{"formula": "Cs2BrCl", "sg": "P4/mmm", "xc": "GGA-PBEsol", "unit cell volume (4 atoms) [Å³]": 144.1}
{"formula": "AlGaHf4Zr2", "sg": "Pmm2", "xc": "r²SCAN", "unit cell volume (8 atoms) [Å³]": 165.6, "volume per atom [Å³]": 20.70}
{"formula": "Au3Ba2Mg", "sg": "Pmmn", "xc": "r²SCAN", "unit cell volume [Å³]": 348.1, "number of atoms in the cell": 12}
{"formula": "F6PaTl", "sg": "P42/m", "xc": "r²SCAN", "unit cell volume (Z = 2) [Å³]": 285.8}
{"formula": "N6NbTaZr4", "sg": "P-62m", "xc": "r²SCAN", "unit cell volume [Å³]": 152.4, "number of formula units Z": 1}
{"formula": "KTe", "sg": "P63/mmc", "xc": "r²SCAN", "unit cell volume (8 atoms) [Å³]": 336.8}
{"formula": "Ge2Ni3Pd", "sg": "P4mm", "xc": "LDA", "unit cell volume (6 atoms) [Å³]": 73.95, "volume per atom [Å³]": 12.33}
{"formula": "Si4TaWZr2", "sg": "Pm", "xc": "LDA", "unit cell volume [Å³]": 124.8, "number of atoms in the cell": 8}
{"formula": "Ba3Ag3AuIn2", "sg": "Cm", "xc": "PET-MAD-S 1.6 (machine-learned potential)", "unit cell volume [Å³]": 541.2, "number of formula units Z": 2}
{"formula": "CrFeO3", "sg": "R3c", "xc": "r2SCAN+U", "unit cell volume (hexagonal axes, Z = 6) [Å³]": 297.6, "volume per atom [Å³]": 9.920}
{"formula": "Ga3Hf2Zn", "sg": "R-3m", "xc": "r²SCAN", "unit cell volume (hexagonal axes) [Å³]": 295.1, "number of atoms in the cell": 18}
{"formula": "TaWCo3Ni3", "sg": "Amm2", "xc": "PET-OMat-S (machine-learned potential)", "unit cell volume (Z = 2) [Å³]": 190.1, "volume per atom [Å³]": 11.88}
{"formula": "rock salt IRb", "sg": "Fm-3m", "xc": "BEEF-vdW", "unit cell volume [Å³]": 432.6, "number of formula units Z": 4}
{"formula": "Li2O3Zr", "sg": "C2/c", "xc": "GGA-PBEsol", "unit cell volume [Å³]": 285.3, "number of formula units Z": 4}
{"formula": "BiSeTh", "sg": "P4/nmm", "xc": "MACE-MPA-0 (machine-learned potential)", "unit cell volume (Z = 2) [Å³]": 171.1, "volume per atom [Å³]": 28.51}
{"formula": "Cs2KO14Si4U2", "sg": "Cmmm", "xc": "r²SCAN", "unit cell volume [Å³]": 758.5, "number of formula units Z": 2}
{"formula": "Cr2V", "sg": "P-3m1", "xc": "PET-OMat-S (machine-learned potential)", "unit cell volume [Å³]": 37.53, "number of atoms in the cell": 3}
{"formula": "AgTa2Te4", "sg": "C2/m", "xc": "r²SCAN", "unit cell volume (Z = 2) [Å³]": 359.5}
{"formula": "Re3Ti3W2", "sg": "Immm", "xc": "r²SCAN", "unit cell volume (16 atoms) [Å³]": 244.2, "volume per atom [Å³]": 15.26}
{"formula": "PbMg4Se2Te3", "sg": "I-4m2", "xc": "r²SCAN", "unit cell volume [Å³]": 655.4, "number of atoms in the cell": 20}
{"formula": "C2FeV5", "sg": "Pmn21", "xc": "HSE06", "unit cell volume (Z = 2) [Å³]": 165.0}
{"formula": "MoP2", "sg": "C2/m", "xc": "PET-OMat-S (machine-learned potential)", "unit cell volume (Z = 4) [Å³]": 176.6}
{"formula": "O6PbSrTiZr", "sg": "P4mm", "xc": "MACE-MPA-0 (machine-learned potential)", "unit cell volume (10 atoms) [Å³]": 138.7, "volume per atom [Å³]": 13.87}
{"formula": "MoSe2Te2Ti", "sg": "P-6m2", "xc": "PBE+D3(BJ)", "unit cell volume (Z = 1) [Å³]": 134.2}